DFT results

DFT-r2SCAN run on CaMg2Sr (space group P4/mmm) finished: average volume of strontium atoms by Bader partitioning = 25.5 Å3, average volume of calcium atoms by Bader partitioning = 18.7 Å3, average volume of magnesium atoms by Bader partitioning = 46.2 Å3
DFT-r2SCAN run on Co2Ge2MgY (space group P-3m1) finished: average volume of yttrium atoms by Bader partitioning = 16.0 Å3, average volume of magnesium atoms by Bader partitioning = 5.0 Å3, average volume of cobalt atoms by Bader partitioning = 16.2 Å3, average volume of germanium atoms by Bader partitioning = 22.0 Å3
DFT-r2SCAN run on Sc4Pd2Ga (space group R-3m) finished: average volume of scandium atoms by Bader partitioning = 12.8 Å3, average volume of palladium atoms by Bader partitioning = 32.7 Å3, average volume of gallium atoms by Bader partitioning = 22.8 Å3
r2SCAN+U+rVV10 run on I4MgMn (space group R-3m) finished: average volume of magnesium atoms by Bader partitioning = 6.5 Å3, average volume of manganese atoms by Bader partitioning = 13.6 Å3, average volume of iodine atoms by Bader partitioning = 46.1 Å3
DFT-r2SCAN run on CuLa4Ni3 (space group Pmm2) finished: average volume of lanthanum atoms by Bader partitioning = 24.7 Å3, average volume of nickel atoms by Bader partitioning = 21.9 Å3, average volume of copper atoms by Bader partitioning = 22.2 Å3
DFT-r2SCAN run on La3Ni4As4 (space group Immm) finished: average volume of lanthanum atoms by Bader partitioning = 21.2 Å3, average volume of nickel atoms by Bader partitioning = 14.8 Å3, average volume of arsenic atoms by Bader partitioning = 21.5 Å3
DFT-r2SCAN run on La6PdAg2 (space group Amm2) finished: average volume of lanthanum atoms by Bader partitioning = 29.7 Å3, average volume of palladium atoms by Bader partitioning = 29.5 Å3, average volume of silver atoms by Bader partitioning = 33.5 Å3
r2SCAN+U run on Li5Ni3O10Ti2 (space group P-1) finished: average volume of lithium atoms by Bader partitioning = 2.9 Å3, average volume of nickel atoms by Bader partitioning = 8.1 Å3, average volume of titanium atoms by Bader partitioning = 6.7 Å3, average volume of oxygen atoms by Bader partitioning = 12.4 Å3
r2SCAN+rVV10 run on Ca3MgN2 (space group C2/m) finished: average volume of calcium atoms by Bader partitioning = 21.5 Å3, average volume of magnesium atoms by Bader partitioning = 20.1 Å3, average volume of nitrogen atoms by Bader partitioning = 23.1 Å3
r2SCAN+rVV10 run on AgCd2Cl6K (space group C2/c) finished: average volume of potassium atoms by Bader partitioning = 20.3 Å3, average volume of silver atoms by Bader partitioning = 23.8 Å3, average volume of cadmium atoms by Bader partitioning = 19.9 Å3, average volume of chlorine atoms by Bader partitioning = 32.7 Å3
DFT-r2SCAN run on F6FrI (space group R-3) finished: average volume of francium atoms by Bader partitioning = 40.8 Å3, average volume of iodine atoms by Bader partitioning = 11.9 Å3, average volume of fluorine atoms by Bader partitioning = 17.6 Å3
DFT-r2SCAN run on La3RuZn (space group P-1) finished: average volume of lanthanum atoms by Bader partitioning = 27.5 Å3, average volume of ruthenium atoms by Bader partitioning = 27.4 Å3, average volume of zinc atoms by Bader partitioning = 31.7 Å3